First-principles data

- Y3Ir2In3 [#189]: r²SCAN PDOS(E_F) of yttrium 4d orbitals per eV per atom of Y 0.45, PDOS(E_F) of iridium 5d orbitals per eV per atom of Ir 0.45, PDOS(E_F) of indium 5s orbitals per eV per atom of In 0.035, PDOS(E_F) of indium 5p orbitals per eV per atom of In 0.55
- Ni4Ag2Si7 [C2/m]: r²SCAN average Bader charge of Ni -0.85 e, average Bader charge of Ag -0.05 e, average Bader charge of Si 0.50 e
- tetragonal Ba2ZrO4(001) grown on orthorhombic Ca2Ge(100): r²SCAN+rVV10 ideal work of separation 1.17 J m-2, closest atomic contact across the interface 2.19 Å, interfacial dipole -1.63 eV
- K2CrCl3F [#71]: r²SCAN+U per-atom electron population of the occupied F(2p) states 5.7, centre of gravity of the occupied F 2p states with respect to the top of the valence band -6.27 eV
- K5US5 [#12]: r²SCAN+rVV10 E_form -1.49 eV atom⁻¹
- C13H14O5 [#4]: r²SCAN+rVV10 stiffness coefficient c44 10.6 GPa, stiffness coefficient c55 5.2 GPa, stiffness coefficient c66 7.0 GPa, stiffness coefficient c15 3.4 GPa, stiffness coefficient c25 -2.2 GPa, stiffness coefficient c35 -1.2 GPa
- La2YAu2Zn2Si4 [Immm]: r²SCAN average volume per atom 20.4 Å³/atom
- fluorite-type CaF2, migration of the N interstitial, 1- charge state, unpaired electrons: 2: HSE06 (remark: this method missed its lab check) 3D migration barrier 0.59 eV